Simulation summary

compound; symmetry; functional; result
Na3Sr2Bi5Ni2O18; Cm, monoclinic; r2SCAN+U; unit-cell volume (Z = 2) 871.8 Å³
Mg5Ag6In; Immm, orthorhombic; HSE06; "volume of the unit cell 446.7 Å³; number of atoms in the cell 24"